Computed values

MACE-MPA-0 (machine-learned potential) predicts that monoclinic Cs₄CdZnSi₂ (C2/m, No. 12) has a unit cell volume (16 atoms) of 631.2 Å³ and a volume per atom of 39.45 Å³.
PBE0 gives triclinic Sr₄Hf₃TiO₁₂ (P-1, No. 2) a unit-cell volume (20 atoms) of 263.8 Å³.
r2SCAN+U+rVV10 predicts that monoclinic Ni₂SnRuO₆ (C2, No. 5) has a unit cell volume (20 atoms) of 226.2 Å³ and a volume per atom of 11.31 Å³.
DFT (LDA) predicts that TiPtTe4 (P-3m1) has a volume of the unit cell (Z = 1) of 147.4 Å³.
r2SCAN+rVV10 predicts that monoclinic Pu₂I₃F (C2/m, No. 12) has a conventional cell volume (Z = 4) of 842.2 Å³.
DFT-HSE06 gives Tl2BaCd2O4 (C2/m) a volume of the conventional unit cell (Z = 2) of 375.8 Å³.
EAM (force field) predicts that Ni3Cu2Al5 (Cmmm) (remark: doubtful: it relaxed to a cell whose proportions differ from the given one's by over 8%) has a unit-cell volume (20 atoms) of 279.4 Å³.
DFT-PBEsol predicts that trigonal MgZn₃O₄ (P3m1, No. 156) has a volume of the conventional unit cell of 94.53 Å³ and a number of formula units Z of 1.
PET-OMAD-S (machine-learned potential) predicts that monoclinic ordered PbS₀.₂₅Se₀.₇₅ (P2₁/m, No. 11) has a unit cell volume of 444.1 Å³ and a number of atoms in the cell of 16.
DFT-PBEsol predicts that trigonal Sc₂InAlN₄ (P3m1, No. 156) has a volume of the conventional unit cell (8 atoms) of 108.1 Å³ and a volume per atom of 13.51 Å³.
DFT-PBEsol gives cubic Y₂Mn₂O₇ (Fd-3m, No. 227) a volume of the unit cell (Z = 8) of 957.0 Å³.
DFT-PBEsol gives Zr6AgSn (Pm-3) a unit cell volume of 167.9 Å³ and a number of atoms in the cell of 8.
DFT-HSE06 gives Lu5Si3 (P63/mcm) a unit-cell volume (Z = 2) of 362.4 Å³.
DFT-PBEsol predicts that tetragonal CaRhNiSn₂ (I-4m2, No. 119) has a cell volume (10 atoms) of 205.3 Å³.
HISS predicts that cubic Ta₃VC₄ (Pm-3m, No. 221) has a unit cell volume of 83.49 Å³ and a number of formula units Z of 1.
DFT-r2SCAN gives monoclinic LiNbAs₂O₆ (C2, No. 5) a conventional cell volume (20 atoms) of 275.6 Å³.